{"formula": "MnP-type NiSi", "sg": "Pnma", "xc": "OFR2", "conventional cell volume [Å³]": 95.04, "number of formula units Z": 4}
{"formula": "Hg2STe", "sg": "R-3m", "xc": "PET-OMat-S (machine-learned potential)", "unit cell volume (hexagonal axes, 12 atoms) [Å³]": 304.3}
{"formula": "In5GaP4Sb2", "sg": "C222", "xc": "HSE06", "volume of the unit cell (24 atoms) [Å³]": 660.6}
{"formula": "SnPb2CGe2", "sg": "P3m1", "xc": "GGA-PBE", "unit-cell volume [Å³]": 163.9, "number of formula units Z": 1}
{"formula": "Cd3SSe2", "sg": "Cc", "xc": "r²SCAN", "unit cell volume [Å³]": 663.1, "number of formula units Z": 4}
{"formula": "Ag4InY", "sg": "F-43m", "xc": "SevenNet-l3i5 (machine-learned potential)", "cell volume V (24 atoms) [Å³]": 502.6, "volume per atom [Å³]": 20.94}
{"formula": "CaF6Ti", "sg": "R-3", "xc": "r2SCAN+U", "conventional cell volume (hexagonal axes) [Å³]": 396.5, "number of formula units Z": 3}
{"formula": "BrF2IRa2", "sg": "P21/m", "xc": "r²SCAN", "unit cell volume [Å³]": 354.5, "number of atoms in the cell": 12}
{"formula": "BiNaO3Sr", "sg": "Cc", "xc": "r2SCAN+rVV10", "unit-cell volume [Å³]": 385.7, "number of formula units Z": 4}
{"formula": "wurtzite ZnO", "sg": "P63mc", "xc": "PBE+D3(BJ)", "volume of the unit cell [Å³]": 48.79, "number of formula units Z": 2}
{"formula": "AgAu4Ga", "sg": "Cmmm", "xc": "HSE06", "volume of the unit cell (12 atoms) [Å³]": 207.7}
{"formula": "Nb", "sg": "Im-3m", "xc": "GGA-PBE", "conventional cell volume [Å³]": 36.16, "number of atoms in the cell": 2}